Calculated properties

Q: What does r2SCAN meta-GGA give for Lu5Tl3 in P63/mcm?
A: The unit-cell volume (16 atoms) is 429.4 Å³ and the volume per atom is 26.84 Å³.

Task: estimate the SevenNet-0 (machine-learned potential) result for VW3Si8 (vanadium tungsten silicide) in Immm.
Answer: unit-cell volume 323.9 Å³ and number of atoms in the cell 24